compound  symmetry  theory  remark  result
V2NaKO6  R-3, rhombohedral  r2SCAN  -  total magnetic moment 0.00 μB per formula unit
CrN  P-62m  HSE06  another spin order may be lower  net moment 1.35 μB per formula unit
NaCoTaO4  C2/m  r²SCAN+U  -  net magnetic moment per formula unit 0.00 μB
V2ZnO6  C2/m, monoclinic  HSE06  -  total spin moment per formula unit 0.00 μB
AuPdGd2Se5  P2_1/m, monoclinic  r²SCAN+rVV10  the magnetic order is undecided  total spin moment 13.96 μB/formula unit
HfFe2PbO6  R3, rhombohedral  PW91  -  magnetic moment 0.00 μB/formula unit
RhNi2Ba8  C2/m, monoclinic  r²SCAN+rVV10  -  magnetic moment per formula unit 0.00 μB
Ru2LaKO6  C2/m, monoclinic  HSE06  another spin order may be lower  net moment per formula unit 4.0 μB
CoAl3  R-3m  r2SCAN  another spin order may be lower  total magnetic moment 0.83 μB/formula unit
K2MgHfS4  I-42m  r²SCAN+rVV10  -  magnetic moment 0.00 μB per formula unit
Pt9MnZr2  P4/mmm, tetragonal  HSE06  another spin order may be lower  total spin moment per formula unit 5.73 μB
CoICl  Cc, monoclinic  r²SCAN+U+rVV10  -  net moment 0.00 μB/formula unit
Mg3Al4Ir(HPO4)4(PO4)4·8H2O  P1, triclinic  r2SCAN  the magnetic order is undecided  magnetic moment 1.00 μB per formula unit
α-VIr  Cmmm  RPBE  -  net magnetic moment 0.00 μB per formula unit
SrGe4O9  P321  HSE06  -  net magnetic moment 0.00 μB per formula unit
Cd2Co  Fddd, orthorhombic  vdW-DF2  another spin order may be lower  total spin moment 1.03 μB/formula unit
GdRbS2  R-3m, rhombohedral  r2SCAN  -  total magnetic moment 0.00 μB per formula unit
Mg6Ni3Cu  R32  r2SCAN  -  total spin moment 0.00 μB/formula unit
BiY2  Pnma, orthorhombic  r²SCAN+rVV10  -  net magnetic moment 1.10 μB/formula unit
Rh2OS2  P2_1/c, monoclinic  r²SCAN+rVV10  -  magnetic moment 0.00 μB per formula unit
IrLa2I2  R-3m, rhombohedral  r2SCAN  the magnetic order is undecided  net moment 0.85 μB per formula unit
Fe2OCl4  C2/m, monoclinic  r2SCAN  -  total magnetic moment per formula unit 0.00 μB
Pd2CoCs2Se4  Fmmm, orthorhombic  r²SCAN+rVV10  -  magnetic moment per formula unit 0.00 μB
Mg6Sr4F19  I23, cubic  r2SCAN  -  magnetic moment per formula unit 0.00 μB